## In3N2Zr7 in No. 65
r2SCAN results
plasma energy ħω_p: 2.02 eV
rms band velocity at the Fermi level: 2.46 ×10⁵ m/s
ρλ: 32.8 ×10⁻¹⁶ Ω m²
minimum plasma energy ħω_p: 1.73 eV
ωp,max: 2.34 eV
best-axis ρλ: 26.2 ×10⁻¹⁶ Ω m²

## Al3Cu2Hf2NiY in No. 38
r2SCAN results
plasma energy ħω_p: 3.18 eV
rms band velocity at the Fermi level: 3.37 ×10⁵ m/s
ρλ: 17.4 ×10⁻¹⁶ Ω m²
minimum plasma energy ħω_p: 2.81 eV
ωp,max: 3.66 eV
best-axis ρλ: 13.1 ×10⁻¹⁶ Ω m²

## MgGa5 in Cmmm
r2SCAN results
plasma energy ħω_p: 9.23 eV
rms band velocity at the Fermi level: 12.9 ×10⁵ m/s
ρλ: 7.86 ×10⁻¹⁶ Ω m²
minimum plasma energy ħω_p: 8.44 eV
ωp,max: 9.81 eV
best-axis ρλ: 7.33 ×10⁻¹⁶ Ω m²

## Al2Au4MgMn in No. 166
r2SCAN results
plasma energy ħω_p: 5.70 eV
rms band velocity at the Fermi level: 8.84 ×10⁵ m/s
ρλ: 14.3 ×10⁻¹⁶ Ω m²
minimum plasma energy ħω_p: 4.55 eV
ωp,max: 6.20 eV
best-axis ρλ: 12.4 ×10⁻¹⁶ Ω m²

## Ag5AmBa2S6 in No. 12
r2SCAN results
plasma energy ħω_p: 0.46 eV
rms band velocity at the Fermi level: 1.13 ×10⁵ m/s
ρλ: 319 ×10⁻¹⁶ Ω m²
minimum plasma energy ħω_p: 0.27 eV
ωp,max: 0.66 eV
best-axis ρλ: 179 ×10⁻¹⁶ Ω m²

## ScZr3C2S2 in P3m1
r2SCAN results
plasma energy ħω_p: 3.15 eV
rms band velocity at the Fermi level: 3.91 ×10⁵ m/s
ρλ: 20.4 ×10⁻¹⁶ Ω m²
minimum plasma energy ħω_p: 1.77 eV
ωp,max: 3.65 eV
best-axis ρλ: 15.8 ×10⁻¹⁶ Ω m²

## GaLa4Si3 in No. 25
r2SCAN results
plasma energy ħω_p: 2.37 eV
rms band velocity at the Fermi level: 3.35 ×10⁵ m/s
ρλ: 32.5 ×10⁻¹⁶ Ω m²
minimum plasma energy ħω_p: 0.94 eV
ωp,max: 3.64 eV
best-axis ρλ: 14.5 ×10⁻¹⁶ Ω m²

## CuFeSnTi in No. 216
r2SCAN results
plasma energy ħω_p: 3.69 eV
rms band velocity at the Fermi level: 4.50 ×10⁵ m/s
ρλ: 17.5 ×10⁻¹⁶ Ω m²